compound	space group	method	result
ζ-Nb2O5	-	r²SCAN+rVV10	cell volume (Z = 4) 333.2 Å³
CuGaCl4	P-1, No. 2	SevenNet-0+D3(BJ) (machine-learned potential)	cell volume 286.1 Å³; number of atoms in the cell 12
tetragonal AgGaS2	-	HSE06+D3	cell volume (16 atoms) 333.6 Å³; volume per atom 20.85 Å³
TeMoO6	P4/mmm	GGA-PBE	cell volume (Z = 1) 110.8 Å³; volume per atom 13.85 Å³
D022-MgAl3	I4/mmm	HSE	cell volume 141.0 Å³; number of formula units Z 2
NaAcPb2S4	I4/mmm, No. 139	optB88-vdW	cell volume 428.5 Å³; number of atoms in the cell 16
Cs2OsO2Cl4	I4/mmm, No. 139	r²SCAN+rVV10	cell volume (Z = 2) 493.0 Å³; volume per atom 27.39 Å³
BaCuO2	Cmcm, No. 63	r²SCAN+U	cell volume 259.4 Å³; number of atoms in the cell 16